Formula, Symmetry, Case, Functional, Theoretical electronic band gap [eV]
Mg2ZnV2O8, I-4, -, HSE06 hybrid DFT, 4.78
rhombohedral MgCN2, R-3m, "uniaxial [0001] strain of +3%, laterally clamped", HSE06 hybrid DFT, 4.79